First-principles data

According to r²SCAN+rVV10, Bi2Eu2KRb [P4mm] has a μ_0M_s of 0.62 T.
According to r²SCAN+U, NbCe6O12 [R-3] has a μ_0M_s of 0.20 T and a degree of spin polarisation at the Fermi energy of 100 %.
At the r²SCAN+rVV10 level, Rb5ZnO2Te [P4/mmm] shows a μ_0M_s of 0.033 T and a degree of spin polarisation at the Fermi energy of 10 %.
At the DFT (r2SCAN) level, Ga2Co4Nb3 [P-3m1] shows a μ_0M_s of 0.47 T and a degree of spin polarisation at the Fermi energy of 85 %.